Calculated properties

crystal & symmetry & method & bulk modulus [GPa] \\
\hline
tetragonal FeIr₄Ni₄ & I4/mmm & PET-OMat-S (machine-learned potential) & 230 \\
rhombohedral ordered ZrW₀.₅Mo₁.₅ & R3̄m & EAM (force field) & 220 \\